CuAuIn2S4 (copper gold indium sulfide) (space group #42), Cu antisite on the In site (Cu_In), in the growth that favours it most / r2SCAN with HSE06 band edges (remark: further charges may be stable) / defect formation energy at mid-gap: 0.61 eV
HfZrPd2Cu2Al2 (space group P-4m2), Ga substituting for Al (site 1 of 2), 1 in 8 / r²SCAN / substitution energy E_sub: 0.32 eV